First-principles data

tetragonal Ca2Ag3GaGe4 (space group P-4m2) / r²SCAN / interband ε2 (0.5 eV) 40 / interband ε2 (0.75 eV) 27 / interband ε2 (1 eV) 20 / interband ε2 (1.25 eV) 16 / interband ε2 (1.5 eV) 15 / interband ε2 (2 eV) 18
tetragonal Ba2AgAu7 (space group P-4m2) / r²SCAN / interband ε2 (0.5 eV) 26 / interband ε2 (0.75 eV) 28 / interband ε2 (1 eV) 46 / interband ε2 (1.25 eV) 34 / interband ε2 (1.5 eV) 21 / interband ε2 (2 eV) 9.1
tetragonal Au4InSn2Bi (space group I4/mmm) / r²SCAN / interband ε2 (3 eV) 5.3 / interband ε2 (5 eV) 3.1
monoclinic Ba2PtSb2 (space group C2/m) / r²SCAN+rVV10 / interband ε2 (0.5 eV) 13 / interband ε2 (0.75 eV) 11 / interband ε2 (1 eV) 9.9 / interband ε2 (1.25 eV) 12 / interband ε2 (1.5 eV) 14 / interband ε2 (2 eV) 11
orthorhombic Y3Sc2Zn3 (space group Immm) / r²SCAN / interband ε2 (0.5 eV) 47 / interband ε2 (0.75 eV) 26 / interband ε2 (1 eV) 27 / interband ε2 (1.25 eV) 21 / interband ε2 (1.5 eV) 17 / interband ε2 (2 eV) 16
La2AuGa (space group Amm2) / r²SCAN / interband ε2 (0.5 eV) 66 / interband ε2 (0.75 eV) 54 / interband ε2 (1 eV) 41 / interband ε2 (1.25 eV) 25 / interband ε2 (1.5 eV) 21 / interband ε2 (2 eV) 17
orthorhombic Y3GaTe2 (space group Immm) / r²SCAN+rVV10 / interband ε2 (3 eV) 8.1 / interband ε2 (5 eV) 6.9
V6FeSi (space group Pm-3) / r²SCAN / interband ε2 (0.5 eV) 114 / interband ε2 (0.75 eV) 79 / interband ε2 (1 eV) 68 / interband ε2 (1.25 eV) 57 / interband ε2 (1.5 eV) 49 / interband ε2 (2 eV) 31
HfIr3Zn2 (space group Cmmm) / r²SCAN / interband ε2 (0.5 eV) 27 / interband ε2 (0.75 eV) 25 / interband ε2 (1 eV) 23 / interband ε2 (1.25 eV) 23 / interband ε2 (1.5 eV) 22 / interband ε2 (2 eV) 17
monoclinic La4CNCl2 (space group P2/m) / r²SCAN / interband ε2 (0.5 eV) 25 / interband ε2 (0.75 eV) 24 / interband ε2 (1 eV) 14 / interband ε2 (1.25 eV) 11 / interband ε2 (1.5 eV) 11 / interband ε2 (2 eV) 4.2
monoclinic La6GeAs3S2 (space group C2/m) / r²SCAN+rVV10 / interband ε2 (3 eV) 7.3 / interband ε2 (5 eV) 7.3
Y2MnAl3 (space group R-3m) / r²SCAN / interband ε2 (3 eV) 11 / interband ε2 (5 eV) 11
Ba3Mg3Sn8 (space group Immm) / r²SCAN / interband ε2 (0.5 eV) 62 / interband ε2 (0.75 eV) 32 / interband ε2 (1 eV) 25 / interband ε2 (1.25 eV) 19 / interband ε2 (1.5 eV) 14 / interband ε2 (2 eV) 17
monoclinic La3Ag4Al2 (space group C2/m) / r²SCAN / interband ε2 (0.5 eV) 73 / interband ε2 (0.75 eV) 54 / interband ε2 (1 eV) 39 / interband ε2 (1.25 eV) 29 / interband ε2 (1.5 eV) 22 / interband ε2 (2 eV) 13
monoclinic Pt3Bi2Te2 (space group C2/m) / r²SCAN / interband ε2 (3 eV) 12 / interband ε2 (5 eV) 7.6
cubic Ti3AlO (space group Pm-3m) / r²SCAN / interband ε2 (3 eV) 13 / interband ε2 (5 eV) 7.4
tetragonal LiWPt6 (space group P4/mmm) / r²SCAN / interband ε2 (0.5 eV) 48 / interband ε2 (0.75 eV) 48 / interband ε2 (1 eV) 55 / interband ε2 (1.25 eV) 56 / interband ε2 (1.5 eV) 45 / interband ε2 (2 eV) 39
Sr2Pd5Cu5 (space group Pmmm) / r²SCAN / interband ε2 (0.5 eV) 10 / interband ε2 (0.75 eV) 19 / interband ε2 (1 eV) 22 / interband ε2 (1.25 eV) 26 / interband ε2 (1.5 eV) 26 / interband ε2 (2 eV) 23
hexagonal close-packed Pt / r²SCAN / interband ε2 (0.5 eV) 110 / interband ε2 (0.75 eV) 66 / interband ε2 (1 eV) 43 / interband ε2 (1.25 eV) 31 / interband ε2 (1.5 eV) 23 / interband ε2 (2 eV) 15
BaHf2CuAs4 (space group Cmcm) / r²SCAN / interband ε2 (0.5 eV) 20 / interband ε2 (0.75 eV) 14 / interband ε2 (1 eV) 14 / interband ε2 (1.25 eV) 11 / interband ε2 (1.5 eV) 12 / interband ε2 (2 eV) 16
NbZnAl2 (space group P4/mmm) / r²SCAN / interband ε2 (3 eV) 14 / interband ε2 (5 eV) 14
monoclinic Ca3NiGe3 (space group C2/m) / r²SCAN / interband ε2 (0.5 eV) 16 / interband ε2 (0.75 eV) 14 / interband ε2 (1 eV) 13 / interband ε2 (1.25 eV) 13 / interband ε2 (1.5 eV) 11 / interband ε2 (2 eV) 15
monoclinic ZrCu4Al2 (space group P2_1/m) / r²SCAN / interband ε2 (0.5 eV) 87 / interband ε2 (0.75 eV) 57 / interband ε2 (1 eV) 38 / interband ε2 (1.25 eV) 29 / interband ε2 (1.5 eV) 26 / interband ε2 (2 eV) 19
orthorhombic AuZnIn2 (space group Amm2) / r²SCAN / interband ε2 (3 eV) 7.2 / interband ε2 (5 eV) 2.3